First-principles data

La₃ZnAl₂ (P3̄m1, No. 164) by r2SCAN meta-GGA -> stiffness matrix element C11 93.4 GPa, stiffness matrix element C12 29.9 GPa, stiffness matrix element C13 21.8 GPa, stiffness matrix element C33 105 GPa, stiffness matrix element C44 24.7 GPa, stiffness matrix element C14 -12.7 GPa
Nd₄MgIr (F4̄3m, No. 216) by r2SCAN meta-GGA -> stiffness matrix element C11 83.6 GPa, stiffness matrix element C12 37.9 GPa, stiffness matrix element C44 23.8 GPa
Y₃Ir₂Si₄ (C2/m, No. 12) by r2SCAN meta-GGA -> stiffness matrix element C46 0.7 GPa
huntite-type HoAl₃(BO₃)₄ by r2SCAN meta-GGA -> stiffness matrix element C11 423 GPa, stiffness matrix element C12 214 GPa, stiffness matrix element C13 99.6 GPa, stiffness matrix element C33 280 GPa, stiffness matrix element C44 75.9 GPa, stiffness matrix element C14 26.0 GPa
Pd₄CuAg₄ (I4/mmm, No. 139) by r2SCAN meta-GGA -> stiffness matrix element C11 223 GPa, stiffness matrix element C12 82.2 GPa, stiffness matrix element C13 123 GPa, stiffness matrix element C33 176 GPa, stiffness matrix element C44 65.0 GPa, stiffness matrix element C66 23.1 GPa
Hf₂RhAu (C2/m, No. 12) by r2SCAN meta-GGA -> stiffness matrix element C44 62.6 GPa, stiffness matrix element C55 64.0 GPa, stiffness matrix element C66 47.4 GPa, stiffness matrix element C15 -0.1 GPa, stiffness matrix element C25 -23.5 GPa, stiffness matrix element C35 6.4 GPa
La4AgTe2Se (P2/m) by r²SCAN+rVV10 -> stiffness matrix element C46 17.0 GPa
FeF₄ (P2₁/c, No. 14) by r²SCAN+U+rVV10 -> stiffness matrix element C44 52.8 GPa, stiffness matrix element C55 23.6 GPa, stiffness matrix element C66 21.7 GPa, stiffness matrix element C15 -2.5 GPa, stiffness matrix element C25 -11.4 GPa, stiffness matrix element C35 -18.8 GPa